tetragonal InBP2 in P-4m2, no. 115 by LDA (remark: doubtful) => density of electronic states g(E) within roughly 0.2 eV on either side of the Fermi level 0.027 states/eV per atom
orthorhombic LaThBeSi3 in Fmmm, no. 69 by r²SCAN+rVV10 => crystal density 6.41 g/cm3, formation energy ΔEcp relative to the most competing phases 8 meV per atom, cohesive energy per atom 5.52 eV/atom, DOS at the Fermi level 0.50 per eV per atom
orthorhombic BaRh5Sb3 in Cmcm, no. 63 by r2SCAN => crystal density 9.16 g/cm3, cohesive energy per atom 4.70 eV/atom, DOS at the Fermi level 0.49 per eV per atom
Zn2STe in P3m1 by PET-OMAD-S (machine-learned potential) => mean atomic volume 23.5 Å^3/atom